First-principles data

compound  space group  method  remark  result
glassy Si-B-Al-O-N (cation ratio Si:B:Al = 78:13:9, N/(N+O) = 0.71)  -  r2SCAN+rVV10  a learned potential made the glass  longitudinal speed of sound 9.02 km/s; transverse speed of sound 5.20 km/s
glassy SiBZnAlOx (Si:B:Zn:Al = 50:22:18:10)  -  r2SCAN+rVV10  a learned potential made the glass; the cells have voids  longitudinal speed of sound 5.10 km/s; transverse speed of sound 2.95 km/s
glassy SiBTiOx (Si:B:Ti = 59:31:10)  -  r2SCAN+rVV10  a learned potential made the glass; the cells have voids  longitudinal speed of sound 4.92 km/s; transverse speed of sound 2.90 km/s
CoPS3  C2/m  rVV10  -  longitudinal speed of sound 4.72 km/s; transverse speed of sound 2.58 km/s; Debye temperature 281 K